* Ba-Rh-In-Sn compound BaRhInSn (space group R3m, No. 160): r2SCAN zz component of the Ba electric-field-gradient tensor in its principal axis system -8.46 ×10²¹ V/m², (Vxx − Vyy)/Vzz at the Ba site 0.00, size of the Ba NMR quadrupolar coupling CQ 48.3 MHz, position of the highest-frequency peak in the barium NQR spectrum 24.1 MHz, zz component of the Rh electric-field-gradient tensor in its principal axis system 6.48 ×10²¹ V/m², (Vxx − Vyy)/Vzz at the Rh site 0.00
* Zr-Zn-In compound Zr2ZnIn (space group P4/mmm, No. 123): r2SCAN reflectance at a wavelength of 450 nm 48 %, reflectance at a wavelength of 550 nm 47 %, reflectance at a wavelength of 633 nm 45 %, reflectance at a wavelength of 650 nm 46 %
* largely disordered HfTl deposited on ZrO2, interfacial oxygen 4.5 nm⁻²: r2SCAN with HSE06 band edges (remark: a learned potential made the glass; doubtful) Schottky barrier to the valence band 4.191 eV
* MgPbSnSe3 (space group P3m1), (11-20) surface, 8.3 Å film: TASK E_vac − E_CBM 2.46 eV